La2WO6 (space group I41/acd) by HSE06 -> net magnetic moment 0.00 μB per formula unit
BiTl₃O₃ (space group Cm) by r2SCAN+rVV10 -> net magnetic moment 0.00 μB per formula unit